Calculated properties

| Crystal | Symmetry | Functional | Result |
|---|---|---|---|
| SrZnHf2N4 | Cmcm | r2SCAN | electron mass (along a) 0.29 m_e; electron mass (along b) 0.86 m_e; electron mass (along c) 1.4 m_e |
| CHN5O3 | Cc | r2SCAN+rVV10 | electron mass (at 17° from a) 11 m_e; electron mass (along b) 12 m_e; electron mass (at 17° from the normal to the ab plane) 27 m_e |
| NdGdS$_{3}$ (neodymium gadolinium sulfide) | Cmcm, #63 | r2SCAN | electron mass (along a) 0.39 m_e; electron mass (along c) 0.64 m_e; electron mass (along b) 0.67 m_e |
| orthorhombic perovskite silver niobate | Pbcm, #57 | r2SCAN | electron mass (along c) 0.39 m_e; electron mass (along b) 0.87 m_e; electron mass (along a) 1.1 m_e |
| NaAg2GaF6 | P21/c | r2SCAN | electron mass (at 9° from a) 0.49 m_e; electron mass (along b) 0.50 m_e; electron mass (at 9° from the normal to the ab plane) 0.51 m_e |
| Ca$_{2}$MgCl$_{6}$ (calcium magnesium chloride) | C2/m, #12 | r2SCAN+rVV10 | electron mass (along b) 0.53 m_e; electron mass (at 4° from a) 1.7 m_e; electron mass (at 4° from the normal to the ab plane) 9.3 m_e |
| LiAgCaCl$_{4}$ (lithium silver calcium chloride) | Imma, #74 | r2SCAN | electron mass (along b) 0.40 m_e; electron mass (along c) 0.51 m_e; electron mass (along a) 0.55 m_e |
| Ca$_{3}$P$_{6}$O$_{6}$N$_{8}$ | P$\bar{3}$, #147 | r2SCAN | electron mass (in the ab plane) 1.1 m_e; electron mass (along c) 0.92 m_e |